Task: estimate the r2SCAN-L result for Sc6AlSn in P4/mmm.
Answer: volume of the unit cell (Z = 1) 176.7 Å³